Simulation summary

According to r²SCAN, K7N12Cl (R-3) has a N–N nearest-neighbor distance of 1.17 Å, a shortest K–N bond length of 2.68 Å and a shortest K–Cl bond length of 3.03 Å.
According to r²SCAN, RbNaCeO3 (P2_1/m) has an effective electron mass in the b direction of 16 m₀.
According to r2SCAN+rVV10 with HSE06 band edges, Ag(111) on SrO-ended SrTiO3(001) (cubic perovskite structure) has an n-SBH of 1.46 eV.
At the r2SCAN+rVV10 level, FrSb2 (C2/m) shows a Sb 5s electron count per atom (filled states) of 1.8, a centre of gravity of the occupied Sb 5s states with respect to the top of the valence band of -9.06 eV, a Sb 5p electron count per atom (filled states) of 3.5 and a centre of gravity of the occupied Sb 5p states with respect to the top of the valence band of -2.43 eV.
According to r²SCAN, Ca3Sc2HfAs6 (C2/m) has a Ca 3d PDOS at E_F (states/eV/Ca atom) of 0.16, a Sc 3d PDOS at E_F (states/eV/Sc atom) of 0.16, a Hf 5d PDOS at E_F (states/eV/Hf atom) of 0.16, an As 4s PDOS at E_F (states/eV/As atom) of 0.004 and an As 4p PDOS at E_F (states/eV/As atom) of 0.51.
According to rev-vdW-DF2, TaTe2 (Pa-3) has an electronic density of states near the Fermi level (within about 0.4 eV) of 1.253 states/eV per atom and an E − E(P63/mmc) of 388.5 meV atom⁻¹.
According to r²SCAN, sodium dichromate(VI) (P-1) has a Cr 3d electron count per atom (filled states) of 3.9, a centre of gravity of the occupied Cr 3d states with respect to the top of the valence band of -3.53 eV, an O 2p electron count per atom (filled states) of 4.7 and a centre of gravity of the occupied O 2p states with respect to the top of the valence band of -2.00 eV.
At the r²SCAN level, zircon-type lutetium(III) phosphate (I4_1/amd) (temp. 300 K) shows a median mean free path of heat-carrying phonons of 84 nm, a thermal-conductivity-weighted median phonon group velocity of 3.3 km/s and a median lifetime of heat-carrying phonons of 25 ps.